DFT results

Formula	Space group	Theory	Result
Cs3UI6	P42/m	r2SCAN+U	U–I nearest-neighbor distance 3.14 Å; Cs–I nearest-neighbor distance 3.86 Å
Ca2LaNi4Al2	C2/m	r2SCAN meta-GGA	unscreened plasma frequency 3.55 eV; Fermi velocity vF (rms) 3.92 ×10⁵ m/s; product of resistivity and mean free path 16.5 ×10⁻¹⁶ Ω m²; ωp,min 2.61 eV; ωp,max 4.52 eV; resistivity scaling figure of merit ρλ for the best axis 11.6 ×10⁻¹⁶ Ω m²
ZrIr2In	I4/mmm	PET-OMAD-S (machine-learned potential)	lowest ω_opt(Γ) (< 0 if imaginary) 123.2 cm-1
o-MAX TiMo2AlC2	-	r2SCAN meta-GGA	absorption cross section per unit volume of a small sphere in water from 400 to 700 nm 11 μm²/μm³; absorption cross section per unit volume of a small sphere in water from 700 to 1350 nm 5.2 μm²/μm³